DFT results

r2SCAN+rVV10 gives the (10-14) surface of SiS2F12 (R-3m) (remark: perhaps lowered by a distortion) a surface energy of 0.12 J/m2.
r²SCAN predicts that Cu2InBTe2Se2 (P1) has a lowest optical phonon at the zone centre (negative if imaginary) of 57.49 cm⁻¹.
r²SCAN predicts that ThCr2Si2-type NdCo2P2 has a density of 7.26 g/cm³.
r2SCAN with the coupling to phonons gives Ho2Cu2In (P4/mbm) a Sommerfeld coefficient γ in r2SCAN of 14.41 mJ/(mol K²).
r²SCAN predicts that Hf3Ni2IrGa3 (P-62m) has a states at the Fermi level per eV per atom of its element (Hf 5d) of 0.58, a states at the Fermi level per eV per atom of its element (Ni 3d) of 0.34, a states at the Fermi level per eV per atom of its element (Ir 5d) of 0.49, a states at the Fermi level per eV per atom of its element (Ga 4s) of 0.012 and a states at the Fermi level per eV per atom of its element (Ga 4p) of 0.32.
r²SCAN gives MgInSn3 (Ama2) a field gradient Vzz (Mg) of -1.48 ×10²¹ V/m², a field gradient's asymmetry (Mg) of 0.92, a quadrupole coupling size (Mg) of 7.14 MHz, a highest NQR line (Mg) of 1.91 MHz, a field gradient Vzz (In) of 8.45 ×10²¹ V/m² and a field gradient's asymmetry (In) of 0.10.
r²SCAN gives Ag2ZnIn (100) (I4/mmm) (t_film = 6.2 Å) (remark: doubtful) a density of states within about 0.2 eV of the Fermi level of 0.467 states/eV per atom.
r2SCAN+rVV10 predicts that MgHgSe2 (Pmn21) (calculated at 300 K) has a median speed (heat carriers along the worst direction) of 0.89 km/s and a median lifetime (heat carriers along the worst direction) of 5.2 ps.
MN15-L gives ZrCoNi6 (P4/mmm) a net moment of 0.53 μB/atom.
r²SCAN predicts that Ag3TiF7 (R3m) (remark: signs depend on the cell's orientation) has an ions' part of the Pockels coefficient (r51) of -3.27 pm/V, an ions' part of the Pockels coefficient (r22) of 2.27 pm/V, an ions' part of the Pockels coefficient (r33) of 0.74 pm/V and an ions' part of the Pockels coefficient (r13) of -1.32 pm/V.
r²SCAN gives Ga-1212 Sr2EuCu2GaO7 a vibrational free energy (50 K) of 53 meV/atom, a vibrational free energy (100 K) of 51 meV/atom, a vibrational free energy (200 K) of 40 meV/atom, a vibrational free energy (298 K) of 19 meV/atom, a vibrational free energy (600 K) of -82 meV/atom and a vibrational free energy (1000 K) of -273 meV/atom.
PBEsol gives Ge2Si (P63/mmc) a density of states within about 0.2 eV of the Fermi level of 0.430 states/eV per atom.
r2SCAN+rVV10 gives La4SnSbS2 (P2/m) a unscreened plasma energy of free electrons of 2.96 eV, a lowest plasmon of 11.35 eV, a sunlight absorbed by an opaque piece of 64 %, a daylight through a 10 nm film of 45 %, a width of hyperbolic range of 0.00 eV and a mean interband ε2 from 800 to 2500 nm of 8.8.
r2SCAN+rVV10 predicts that RbPbAsCl6 (P312) has a theoretical least direct gap with spin-orbit coupling of 3.14 eV.
r2SCAN+rVV10 gives Cs4Ca3InCl12 (Im-3m) a mean electron mass of 2.80 m_e.
r²SCAN gives Sc3Ag2Zn (P-3m1) a permittivity at 633 nm (ε1) of -1.2 and a permittivity at 633 nm (ε2) of 9.1.